First-principles data

Q: What does r²SCAN give for N$_{4}$Nb$_{3}$V (No. 194) (remark: the magnetic order is undecided)?
A: The magnetic moment is 0.00 μB per formula unit.

Task: estimate the r²SCAN result for ScNiIn (Pmma).
Answer: magnetic moment 0.00 μB per formula unit

Task: estimate the r²SCAN result for Ac$_{2}$P$_{2}$Sr (No. 129).
Answer: magnetic moment 0.24 μB per formula unit

Task: estimate the r²SCAN result for fluorite-type strontium dichloride (No. 225).
Answer: magnetic moment 0.00 μB per formula unit

Task: estimate the r²SCAN+rVV10 result for K$_{3}$NaO$_{7}$V$_{2}$ (No. 12).
Answer: magnetic moment 0.00 μB per formula unit

Q: What does r²SCAN+U give for CuOsO3 (C2/m)?
A: The magnetic moment is 0.00 μB per formula unit.

Task: estimate the r²SCAN result for CuLi$_{6}$Pt$_{2}$ (No. 166).
Answer: magnetic moment 0.00 μB per formula unit

Q: What does optB86b-vdW give for HLaO$_{2}$SeSr (No. 166)?
A: The magnetic moment is 0.00 μB per formula unit.

Task: estimate the PBE+U result for EuMn6Sn6 (P6/mmm) (remark: another spin order may be lower).
Answer: magnetic moment 6.8 μB per formula unit

Task: estimate the LDA result for NbReSeTe$_{3}$ (No. 156) (remark: doubtful: a missing or small moment may come from starting with too little spin, or none).
Answer: magnetic moment 0.00 μB per formula unit

Task: estimate the r²SCAN result for Al$_{2}$O$_{6}$Ru (No. 60).
Answer: magnetic moment 2.00 μB per formula unit

Task: estimate the r²SCAN result for BaCa10Y2Hf16Cu6Te12Se (P4/mmm) (remark: the magnetic order is undecided).
Answer: magnetic moment 2.54 μB per formula unit